Simulation summary

Co2Ni3Cu [P-3m1, No. 164] was studied in EAM (force field), where its unit-cell volume (Z = 2) equals 133.6 Å³.
Within r2SCAN+rVV10, Mg2AgAu4 [I4/mmm, No. 139] is found to have a cell volume V of 258.7 Å³, a number of formula units Z of 2 and a volume per atom of 18.48 Å³.
Within DFT (r2SCAN), YIr3B2 [P6/mmm, No. 191] is found to have a conventional cell volume of 80.16 Å³, a number of atoms in the cell of 6 and a volume per atom of 13.36 Å³.
TiNF (titanium nitride fluoride) [I41md, No. 109] was studied in r2SCAN+rVV10, where its cell volume V equals 147.2 Å³ and its number of formula units Z equals 4.